Computed values

- CuPt₂Mg₄ (R-3m): DFT (r2SCAN) ⟨q_Bader⟩(Mg) 1.56 e, ⟨q_Bader⟩(Pt) -2.84 e, ⟨q_Bader⟩(Cu) -0.58 e
- La₂GeWO₈ (I-4): DFT (r2SCAN) (remark: without LO-TO splitting) highest Γ-point phonon frequency 932 cm-1
- Zn₂Cd₃S₃Se₂ (R3m): Stillinger-Weber (force field) frequency of the lowest Γ-point optical mode (negative values denote imaginary frequencies) 50.10 cm-1
- VMnK₂F₆ (Fm-3m): r2SCAN + SOC spin magnetisation 0.16 T
- AgAl0.625Ga0.375Se2 (I-42d), random alloy: hybrid DFT (HSE06) calculated band gap 1.92 eV
- RuLiF₅ (C2/c): DFT (r2SCAN) electron mass parallel to the c-axis 12 mₑ
- Y5Sn3P (P63/mcm): DFT (r2SCAN) L* value 75, CIE 1976 a* coordinate 0.00, CIELAB b* 3, chroma (C*_ab) 3
- YTl₉Se₆ (I4/m): r2SCAN+rVV10 mean atomic volume 28.6 Å³/atom
- PtNi₂S₆ (C2/m), at a temperature of 300 K: r2SCAN+rVV10 wavenumber below which vibrational modes carry 50% of the heat current 75 cm-1, wavenumber below which vibrational modes carry 90% of the heat current 156 cm-1
- Y₄GeSe₃ (I4/mmm): DFT (r2SCAN) free-carrier plasma frequency 4.36 eV, √⟨v_F²⟩ 7.31 ×10⁵ m/s, ρ_0λ product 19.4 ×10⁻¹⁶ Ω m², minimum plasma frequency 3.85 eV, maximum plasma energy ħω_p 4.60 eV, product of bulk resistivity and mean free path (ρ_0λ) along the optimal axis 17.8 ×10⁻¹⁶ Ω m²
- Ga₄InNAs₄ (Cm), As(Ga)⁰ center (site 4 of 4), 30-atom host supercell: r2SCAN+D3(BJ) calculated occupied-unoccupied gap 0.000 eV
- Zn₂TeS (Cm), electrons in the conduction band: HSE06 + SOC (PF/τ)_max (300 K) 1.6 ×10¹⁰ W/(m K² s), (PF/τ)_max (600 K) 5.3 ×10¹⁰ W/(m K² s), (PF/τ)_max (900 K) 13 ×10¹⁰ W/(m K² s)